{"compound": "Cu2CdGeSe4(103) with a TaO2(100) overlayer", "method": "r2SCAN+rVV10", "shortest distance across [Å]": 2.36}
{"compound": "AlO6V2", "space_group": "P4_2/mnm", "method": "r2SCAN", "density [g/cm³]": 4.42, "energy above competing phases [meV/atom]": 67, "cohesive energy [eV/atom]": 6.05}
{"compound": "orthorhombic CoMnSi", "space_group": "Pnma", "method": "PBEsol", "electron phonon coupling lambda (carriers by spin, minority)": 0.88, "transport electron phonon coupling (carriers by spin, minority)": 0.94}
{"compound": "ordered Zr0.5Ti0.5O2", "space_group": "I4_1/a", "method": "r2SCAN", "field gradient Vzz (Zr) [×10²¹ V/m²]": 0.61, "field gradient's asymmetry (Zr)": 0.00, "quadrupole coupling size (Zr) [MHz]": 2.58, "highest NQR line (Zr) [MHz]": 0.773, "field gradient Vzz (Ti) [×10²¹ V/m²]": 6.52, "field gradient's asymmetry (Ti)": 0.00}
{"compound": "Al5GaP6", "space_group": "P-4m2", "system": "at p = 3 GPa", "method": "PBEsol", "lowest optical phonon at the zone centre (negative if imaginary) [cm⁻¹]": 75.71, "mean lattice thermal conductivity at 300 K [W/(m K)]": 42.01, "lattice thermal conductivity across the c axis at 300 K [W/(m K)]": 47.19, "lattice thermal conductivity along the c axis at 300 K [W/(m K)]": 31.63, "mean lattice thermal conductivity at 300 K with a single isotope of each element [W/(m K)]": 42.46}
{"compound": "BrHSZr", "space_group": "R3m", "method": "HSE06+D3(BJ)", "calculated band gap [eV]": 2.8}
{"compound": "Au(110) with a LaLuO3(100) overlayer", "method": "r2SCAN+rVV10", "remark": "this method missed its lab check", "electronic permittivity of the film along the normal": 4.44}
{"compound": "SrTiIr2Al", "space_group": "I-4m2", "method": "r2SCAN", "states at the Fermi level per eV per atom of its element (Sr 4d)": 0.33, "states at the Fermi level per eV per atom of its element (Ti 3d)": 0.81, "states at the Fermi level per eV per atom of its element (Ir 5d)": 0.24, "states at the Fermi level per eV per atom of its element (Al 3p)": 0.26}
{"compound": "BaSn2", "space_group": "P-3m1", "method": "HSE06+D3", "calculated band gap [eV]": 0.0}
{"compound": "Cr5FeTa6", "space_group": "Immm", "method": "r2SCAN", "net moment [μB/atom]": 0.3}
{"compound": "Au2GaLa2", "space_group": "P4/mbm", "method": "r2SCAN", "width of hyperbolic range [eV]": 0.00, "mean interband ε2 from 800 to 2500 nm": 39}
{"compound": "O6SbScSr2", "space_group": "I4/m", "system": "+1.6% isotropic strain within the (110) plane", "method": "r2SCAN", "lowest optical phonon at the zone centre (negative if imaginary) [cm⁻¹]": -41.31, "mean electronic relative permittivity": 3.911, "long-wavelength refractive index (mean over directions)": 1.978}
{"compound": "Br6CaIr", "space_group": "C2/m", "method": "r2SCAN+rVV10", "volume [Å³/atom]": 33}
{"compound": "Fe5Pt4Rh", "space_group": "Pmmm", "method": "r2SCAN + spin-orbit coupling", "magnetic anisotropy constant [MJ/m³]": 0.38, "magnetic anisotropy energy [meV per magnetic atom]": 0.065}
{"compound": "Ba4O12Ru3Yb", "space_group": "Cm", "system": "at a temperature of 600 K", "method": "r2SCAN", "lattice thermal conductivity (a) [W/(m K)]": 1.2, "lattice thermal conductivity (b) [W/(m K)]": 1.2, "lattice thermal conductivity (c) [W/(m K)]": 1.3}
{"compound": "SrAl2C2", "space_group": "P-3m1", "system": "-0.5% biaxial strain in the (0001) plane", "method": "PBEsol", "lowest optical phonon at the zone centre (negative if imaginary) [cm⁻¹]": 143.4, "mean lattice thermal conductivity at 300 K [W/(m K)]": 20.49, "lattice thermal conductivity across the c axis at 300 K [W/(m K)]": 24.00, "lattice thermal conductivity along the c axis at 300 K [W/(m K)]": 13.47, "mean lattice thermal conductivity at 300 K with a single isotope of each element [W/(m K)]": 20.65}
{"compound": "As4Ba2In2Sr", "space_group": "C2/m", "system": "at a temperature of 600 K", "method": "r2SCAN+rVV10", "cubic forces at classical thermal displacements percent of harmonic": 29, "four phonon percent of heat carrying phonons scattering": 11, "tunnelling percent of conductivity": 17}
{"compound": "vanadium tetraphosphide", "space_group": "C2/c", "system": "-0.8% isotropic strain within the (100) plane", "method": "HSE06", "remark": "without LO-TO splitting", "top optical phonon [cm-1]": 524}
{"compound": "Mg3Rh2RuSn3", "space_group": "P-62m", "method": "r2SCAN", "nearest neighbours (Ru–Sn) [Å]": 2.70, "nearest neighbours (Rh–Sn) [Å]": 2.71, "nearest neighbours (Mg–Rh) [Å]": 2.86}
{"compound": "GaPt2Sc", "space_group": "P6_3/mmc", "method": "PBEsol", "density of states within about 0.2 eV of the Fermi level [states/eV per atom]": 0.566, "shear modulus (Hill average) [GPa]": 49.55, "Young's modulus (Hill average) [GPa]": 135.3, "elastic constant C11 [GPa]": 240.3, "elastic constant C12 [GPa]": 157.1, "elastic constant C13 [GPa]": 117.2}
{"compound": "CoIn6", "space_group": "P4/mmm", "system": "+2% axial strain in the [100] direction", "method": "PBEsol", "density of states within about 0.2 eV of the Fermi level [states/eV per atom]": 0.612, "energy relative to the unstrained cell [meV/atom]": 2.180, "uniaxial stress, positive in tension [GPa]": 1.212}
{"compound": "Br6CrTi", "space_group": "P-31c", "method": "r2SCAN+rVV10", "barrier to sliding [meV/Å²]": 1.39, "barrier to sliding, at the harder gap if there are two [meV/Å²]": 1.39}
{"compound": "FrIrO6Te", "space_group": "Imma", "method": "r2SCAN", "sizes of spin moments (with spin-orbit coupling, Ir) [μB]": 0.58}
{"compound": "pectolite (Ca2HNaO9Si3)", "system": "calcium-site lanthanum, atomic position 2i: 0.36, 0.9, 0.14", "method": "r2SCAN with HSE06 band edges", "remark": "further charges may be stable", "unpaired electrons (charge +1)": 0.00, "unpaired electrons (charge 0)": 1}
{"compound": "Nb5NiRhV", "space_group": "Pmm2", "method": "r2SCAN", "density of states within about 0.2 eV of the Fermi level [states/eV per atom]": 0.853}
{"compound": "O8Rb3Ru2Tl", "space_group": "P-3m1", "method": "r2SCAN", "sizes of spin moments (with spin-orbit coupling, Ru) [μB]": 0.79, "sizes of spin moments (with spin-orbit coupling, O) [μB]": 0.17}
{"compound": "GeMn2NV", "space_group": "I4/mcm", "method": "PET-OMat-S (machine-learned potential)", "shear modulus (Hill average) [GPa]": 72.87, "Young's modulus (Hill average) [GPa]": 184.7, "elastic constant C11 [GPa]": 277.5, "elastic constant C12 [GPa]": 72.83, "elastic constant C13 [GPa]": 57.19, "elastic constant C33 [GPa]": 261.2}
{"compound": "AsFrSn", "space_group": "P6_3mc", "method": "r2SCAN", "volume [Å³/atom]": 37}
{"compound": "Gd2TiO5", "space_group": "Pnma", "system": "(101) surface, ending in O over Ti", "method": "r2SCAN", "moment within spheres of topmost atoms (Gd) [μB]": 6.80}
{"compound": "LaZn2NbN4", "space_group": "I-42m", "method": "r2SCAN with independent particles and HSE06's gap, at 589 nm", "birefringence at 589 nm, if that lies below the direct gap": 0.105, "refractive index at 589 nm, if that lies below the direct gap": 2.82}
{"compound": "Rh2IrGa3", "space_group": "P4/mmm", "system": "(103) surface, ending in Rh2IrGa3 over Rh2IrGa3", "method": "r2SCAN", "tensile surface stress averaged over directions [N/m]": 5.0}
{"compound": "Al6Au12Mn", "space_group": "R-3", "method": "r2SCAN", "field gradient Vzz (Mn) [×10²¹ V/m²]": 6.05, "field gradient's asymmetry (Mn)": 0.00, "quadrupole coupling size (Mn) [MHz]": 48.3, "highest NQR line (Mn) [MHz]": 14.5, "field gradient Vzz (Al) [×10²¹ V/m²]": 1.15, "field gradient's asymmetry (Al)": 0.62}